Calculations on tetragonal ZnCdSe₂ (P4/mmm) with BEEF-vdW yield a volume of the unit cell of 89.50 Å³ and a number of formula units Z of 1.
Calculations on monoclinic AuSn₂Bi (P2₁/m) with PBEsol yield a volume of the unit cell (Z = 2) of 199.3 Å³.